DFT results

With r2SCAN+rVV10 shifted to the HSE06 gap, we obtain for K2P3 (Fddd) an a-axis refractive index at 589 nm of 3.83, a refractive index n along [010] at λ = 589 nm of 3.45 and a real part of the refractive index for E ∥ c at 589 nm of 2.21.